We ran r²SCAN on Co2Cu in P-3m1 and found that its interband contribution to ε_2 at 3 eV is 14 and its interband contribution to ε_2 at 5 eV is 4.8. When barium platinum phosphide (Ba₂Pt₈P) in Amm2 is calculated with r²SCAN, the interband contribution to ε_2 at 3 eV is 14 and the interband contribution to ε_2 at 5 eV is 6.1. When the Ca-Mg-Pd compound CaMg₅Pd₂ in Immm is calculated with r²SCAN, the interband contribution to ε_2 at 0.5 eV is 108, the interband contribution to ε_2 at 0.75 eV is 55, the interband contribution to ε_2 at 1 eV is 32, the interband contribution to ε_2 at 1.25 eV is 19, the interband contribution to ε_2 at 1.5 eV is 12 and the interband contribution to ε_2 at 2 eV is 6.8. When lanthanum beryllium hydride (LaBeH₅) in Imm2 is calculated with r²SCAN, the interband contribution to ε_2 at 3 eV is 2.7 and the interband contribution to ε_2 at 5 eV is 7.3. We ran r²SCAN on TiNi2Pt in Cmcm and found that its interband contribution to ε_2 at 0.5 eV is 28, its interband contribution to ε_2 at 0.75 eV is 31, its interband contribution to ε_2 at 1 eV is 41, its interband contribution to ε_2 at 1.25 eV is 54, its interband contribution to ε_2 at 1.5 eV is 47 and its interband contribution to ε_2 at 2 eV is 47. We ran r²SCAN on cerium protactinium nitride (CePaN₂) in R-3m and found that its interband contribution to ε_2 at 0.5 eV is 63, its interband contribution to ε_2 at 0.75 eV is 29, its interband contribution to ε_2 at 1 eV is 22, its interband contribution to ε_2 at 1.25 eV is 17, its interband contribution to ε_2 at 1.5 eV is 12 and its interband contribution to ε_2 at 2 eV is 6.4. When the Ca-Ga compound CaGa in I4/mmm is calculated with r²SCAN, the interband contribution to ε_2 at 0.5 eV is 30, the interband contribution to ε_2 at 0.75 eV is 20, the interband contribution to ε_2 at 1 eV is 26, the interband contribution to ε_2 at 1.25 eV is 21, the interband contribution to ε_2 at 1.5 eV is 37 and the interband contribution to ε_2 at 2 eV is 18. When Nb₂NiSe₄S₂ in C2/m is calculated with r2SCAN+rVV10, the interband contribution to ε_2 at 3 eV is 9.2 and the interband contribution to ε_2 at 5 eV is 11. When PdPt2Cu9 in P4/mmm is calculated with r²SCAN, the interband contribution to ε_2 at 3 eV is 11 and the interband contribution to ε_2 at 5 eV is 5.0. When the Y-Au-In compound Y₄Au₅In in P4/mmm is calculated with r²SCAN, the interband contribution to ε_2 at 0.5 eV is 76, the interband contribution to ε_2 at 0.75 eV is 55, the interband contribution to ε_2 at 1 eV is 31, the interband contribution to ε_2 at 1.25 eV is 26, the interband contribution to ε_2 at 1.5 eV is 17 and the interband contribution to ε_2 at 2 eV is 12. When Ta₄WGeB₂ in I4/mcm is calculated with r²SCAN, the interband contribution to ε_2 at 0.5 eV is 56, the interband contribution to ε_2 at 0.75 eV is 50, the interband contribution to ε_2 at 1 eV is 38, the interband contribution to ε_2 at 1.25 eV is 31, the interband contribution to ε_2 at 1.5 eV is 25 and the interband contribution to ε_2 at 2 eV is 21. When Sr₂Pt₃GeSi₄ in P-4m2 is calculated with r²SCAN, the interband contribution to ε_2 at 0.5 eV is 87, the interband contribution to ε_2 at 0.75 eV is 44, the interband contribution to ε_2 at 1 eV is 26, the interband contribution to ε_2 at 1.25 eV is 24, the interband contribution to ε_2 at 1.5 eV is 25 and the interband contribution to ε_2 at 2 eV is 15. When the Sc-Ru-Rh compound Sc₆Ru₅Rh in Immm is calculated with r²SCAN, the interband contribution to ε_2 at 0.5 eV is 29, the interband contribution to ε_2 at 0.75 eV is 13, the interband contribution to ε_2 at 1 eV is 5.3, the interband contribution to ε_2 at 1.25 eV is 4.6, the interband contribution to ε_2 at 1.5 eV is 4.8 and the interband contribution to ε_2 at 2 eV is 8.7. We ran r²SCAN on the Ag-Au-Zn compound AgAu₈Zn₆ in R-3 and found that its interband contribution to ε_2 at 3 eV is 5.8 and its interband contribution to ε_2 at 5 eV is 4.3. When the Zr-Zn-In-Ga compound Zr₂Zn₂InGa in P-6m2 is calculated with r²SCAN, the interband contribution to ε_2 at 3 eV is 15 and the interband contribution to ε_2 at 5 eV is 10. We ran r²SCAN on the Zr-Zn-Ga compound ZrZnGa in Pnma and found that its interband contribution to ε_2 at 0.5 eV is 33, its interband contribution to ε_2 at 0.75 eV is 26, its interband contribution to ε_2 at 1 eV is 25, its interband contribution to ε_2 at 1.25 eV is 22, its interband contribution to ε_2 at 1.5 eV is 19 and its interband contribution to ε_2 at 2 eV is 18.